Computed values

crystal  space group  case  theory  remark  E_form (EF at midgap) [eV]
BiTeI  P21/m  Pb on Bi's site, in equilibrium with the phases into which the crystal would decompose  r2SCAN+rVV10 with HSE06 band edges  further charges may be stable  0.53
β-PbTeO3  -  v_O center, site 4a at 0.12 0.48 0.6, in the growth that favours it most  r2SCAN with HSE06 band edges  -  0.50
ordered Mg0.5Cd0.5Se  P-4m2, no. 115  Se_i center, in the growth that favours it most  r2SCAN+rVV10 with HSE06 band edges  -  1.49
xenotime TbPO4  -  Li_i center, in the growth that favours it most  r2SCAN with HSE06 band edges  further charges may be stable  0.66
baddeleyite-type TiO2  P21/c, no. 14  Si_Ti center, in the growth that favours it most  r2SCAN with HSE06 band edges  -  1.50
ScY3O6  R-3, no. 148  v_O center, site 18f at 0.03 0.21 0.4, in the growth that favours it most  r2SCAN with HSE06 band edges  further charges may be stable  -0.65
BaYAgSe3  Cmcm  Mg on Y's site, in the growth that favours it most  r2SCAN+rVV10 with HSE06 band edges  -  0.09
SiSe2  I-42d, no. 122  O_Se center, in the growth that favours it most  r2SCAN+rVV10 with HSE06 band edges  -  0.84
Mg6Se5S  C2/m, no. 12  v_Se center, site 4g at 0 0.33 0, in the growth that favours it most  r2SCAN with HSE06 band edges  further charges may be stable  -0.05
α-Al4SiC4  -  P_Si center, in the growth that favours it most  r2SCAN with HSE06 band edges  -  1.37
ordered Hg0.25Zn0.75Se  Pmn21, no. 31  v_Se center, site 2a at 0 0.16 0.4, in the growth that favours it most  r2SCAN+rVV10 with HSE06 band edges  further charges may be stable  1.86
B1 CdO  -  O_i center, in the growth that favours it most  r2SCAN with HSE06 band edges  further charges may be stable  2.77